* Fe₇Rh (No. 229): r2SCAN interband ε2 (3 eV) 14, interband ε2 (5 eV) 6.0
* quartz (SiO₂) (No. 154), As_{Si} center, growth conditions most conducive to defect formation: r2SCAN with HSE06 band edges formation energy with Fermi level in mid gap 1.63 eV
* Rb3ZnNi2F9 (P-3m1): r2SCAN+U electrons per atom (filled shells, Rb 4p) 6.0, band centre from the valence band top (filled shells, Rb 4p) -7.18 eV, electrons per atom (filled shells, Zn 3d) 10, band centre from the valence band top (filled shells, Zn 3d) -3.05 eV, electrons per atom (filled shells, Ni 3d) 8.1, band centre from the valence band top (filled shells, Ni 3d) -1.44 eV
* Cr2TeO6 (P42/mnm), (001) surface, 18.3 Å film: MGGAC largest spin moment on one atom 2.874 μB
* NiPbH₆ (No. 166), (101̄0) in-plane biaxial strain of +2.4%: HSE06 calculated band gap 2.9 eV
* BaSrPd₂Ga₂ (No. 164): r2SCAN electrons per atom (filled shells, Ba 5p) 5.9, band centre from the Fermi level (filled shells, Ba 5p) -13.85 eV, electrons per atom (filled shells, Pd 4d) 9.4, band centre from the Fermi level (filled shells, Pd 4d) -3.16 eV, electrons per atom (filled shells, Ga 4s) 1.5, band centre from the Fermi level (filled shells, Ga 4s) -6.27 eV
* PdTiO₄ (No. 109): HSE06 calculated band gap 2.2 eV
* CaLaIn₂ (No. 123): r2SCAN electrons per atom (filled shells, La 5d) 2.2, band centre from the Fermi level (filled shells, La 5d) -1.76 eV, electrons per atom (filled shells, La 4f) 0.1, band centre from the Fermi level (filled shells, La 4f) -0.99 eV, electrons per atom (filled shells, In 5s) 1.4, band centre from the Fermi level (filled shells, In 5s) -5.37 eV
* Y₂Pt₆B (No. 166): r2SCAN states at the Fermi level per eV per atom of its element (Y 4d) 0.12, states at the Fermi level per eV per atom of its element (Pt 5d) 0.15, states at the Fermi level per eV per atom of its element (B 2p) 0.21
* Mg2ZnF6 (P42/mnm): HSE06 calculated least direct gap 8.27 eV
* zircon-type HfSiO₄, interstitial Ar diffusion, q=0: r2SCAN migration barrier (along [0 0 1]) 0.02 eV, upper bound on the migration barrier (in all three dimensions) 2.84 eV
* RbNiMnS₃ (No. 11): r2SCAN net moment 0.0 μB/atom